First-principles data

NaGaGeSe₄ (space group No. 82) by r2SCANh → calculated smallest direct gap 3.166 eV
ZnAlAsS (space group No. 160) by HISS → calculated smallest direct gap 2.628 eV
WMo2S4Se2 (space group P-6m2) by vdW-DF2 → calculated smallest direct gap 0.817 eV
Ba2Ta2O7 (space group Imma), +3.6% shear strain between [001] and [010] by DD-r2SCANH → calculated smallest direct gap 5.396 eV
PN₂F₅ (space group No. 1) by OFR2 → calculated smallest direct gap 7.673 eV
Ti₂Ag₂ZnF₁₄ (space group No. 12), at the lattice parameters of Zr₂Ag₂ZnF₁₄ by mBEEF → calculated smallest direct gap 0.740 eV
AsSeBr (space group R3m) by HSE06+D3(BJ) → calculated smallest direct gap 1.673 eV, hole mass (harmonic mean over directions) 0.608 m_e
CuCdAlSe₃ (space group No. 8), at the lattice parameters of CuCdAlS₃ by DD-r2SCANH+SOC → calculated smallest direct gap 2.182 eV